DFT results

Task: estimate the rVV10 result for monoclinic Ge₂SO₃ (space group Cm).
Answer: unit cell volume (24 atoms) 336.4 Å³ and volume per atom 14.02 Å³

Q: What does OFR2 give for trigonal Co₂Pt₇ (space group P3̄1m)?
A: The unit cell volume is 129.1 Å³, the number of formula units Z is 1 and the volume per atom is 14.34 Å³.

Q: What does r2SCAN+U give for tetragonal TiOF (space group P4₁2₁2)?
A: The unit cell volume (Z = 4) is 140.9 Å³ and the volume per atom is 11.74 Å³.

Task: estimate the r2SCAN meta-GGA result for tetragonal Mg₂Mn₂SnSb (space group P4mm).
Answer: unit cell volume (Z = 1) 125.7 Å³ and volume per atom 20.95 Å³

Task: estimate the r2SCAN+D3 result for cubic Er₂CdS₄ (space group Fd3̄m).
Answer: unit cell volume 1369 Å³ and number of atoms in the cell 56

Q: What does DFT (PBEsol) give for NbMoAs3 (space group Cm)?
A: The unit cell volume is 351.6 Å³, the number of atoms in the cell is 20 and the volume per atom is 17.58 Å³.

Task: estimate the r2SCAN meta-GGA result for cubic Ga₂B (space group Im3̄).
Answer: unit cell volume 1160 Å³, number of formula units Z 24 and volume per atom 16.11 Å³

Q: What does r2SCAN+rVV10 give for SnWO3 (space group P1)?
A: The unit cell volume (Z = 16) is 1177 Å³.